We ran r²SCAN on Ca<sub>3</sub>Cu<sub>3</sub>Al<sub>8</sub> (space group C2/m) and found that its intraband plasma frequency is 4.11 eV, its Fermi velocity v<sub>F</sub> (rms) is 6.05 ×10⁵ m/s, its electrical resistivity times electron MFP is 18.6 ×10⁻¹⁶ Ω m², its ω<sub>p</sub>,min is 3.46 eV, its maximum plasma energy ħω_p is 4.96 eV and its product of bulk resistivity and mean free path (ρ<sub>0λ</sub>) along the optimal axis is 13.0 ×10⁻¹⁶ Ω m².
We ran r2SCAN+rVV10 shifted to the HSE06 gap on BaLuAgSe2S (space group Cmcm) and found that its theoretical absorption onset energy minus bandgap is 0.58 eV, its direct optical absorption onset E<sub>onset</sub> at 10 μm⁻¹ is 3.79 eV, its direct absorption coefficient at 589 nm is 0.00 per μm and its theoretical maximum power conversion efficiency of a 0.5 μm thick solar cell from direct absorption is 6.3 %.
We ran r2SCAN+rVV10 on tetragonal Ti<sub>3</sub>Ge (100) on orthorhombic InBr (010) and found that its shortest distance across the interface is 2.51 angstrom and its dipole potential step across the interface is -0.43 eV.
When TlAgF<sub>4</sub> (space group I4<sub>1</sub>/a) is calculated with r²SCAN, the magnetization M is 0.00 μB/atom.
When tetragonal Bi<sub>2</sub>OS<sub>2</sub> (001) on orthorhombic SrBi<sub>2</sub>Ta<sub>2</sub>O<sub>9</sub> (100) is calculated with r2SCAN+rVV10, the shortest distance across the interface is 2.69 angstrom.
We ran r²SCAN on PbMg<sub>7</sub>S<sub>6</sub>Se<sub>2</sub> (space group P3m1) and found that its average volume per atom is 24.8 A^3/atom.
When Hf<sub>2</sub>CrAl<sub>3</sub> (space group P6<sub>3</sub>/mmc) is calculated with r²SCAN, the μ_Hf is -0.31 Bohr magnetons and the μ_Cr is 3.01 Bohr magnetons.
We ran HSE on Al<sub>4</sub>Si<sub>3</sub>O<sub>12</sub> (space group Pmma) and found that its heat of formation is -2.91 eV atom⁻¹.
We ran HSE on interstitial S in Zn3BeS4 (space group I-42m) and found that its (2+/+) CTL above the VBM is 0.20 eV, its (2+/+) CTL below the CBM is 3.80 eV, its (+/0) CTL above the VBM is 0.61 eV, its (+/0) CTL below the CBM is 3.39 eV, its (0/2-) CTL above the VBM is 3.46 eV and its (0/2-) CTL below the CBM is 0.54 eV.
When substitutional Mo on the As site (Mo<sub>As</sub>) in CaAs<sub>2</sub>O<sub>6</sub> (space group P-31m) is calculated with r2SCAN with HSE06 band edges, the (+/0) CTL above the VBM is 3.07 eV, the (+/0) CTL below the CBM is 2.64 eV, the (0/-) CTL above the VBM is 4.67 eV and the (0/-) CTL below the CBM is 1.04 eV.
We ran HSE on K2WF6 (space group P42/mnm) and found that its theoretical E<sub>g</sub> (direct) is 2.19 eV.
We ran r²SCAN on ZrTaC<sub>2</sub> (space group R-3m) and found that its rms displacement of Zr along c at 298 K is 0.053 angstrom, its u<sub>rms</sub>,⊥c(Zr, 298 K) is 0.050 angstrom, its rms displacement of Ta along c at 298 K is 0.050 angstrom, its u<sub>rms</sub>,⊥c(Ta, 298 K) is 0.055 angstrom, its rms displacement of C along c at 298 K is 0.059 angstrom and its u<sub>rms</sub>,⊥c(C, 298 K) is 0.059 angstrom.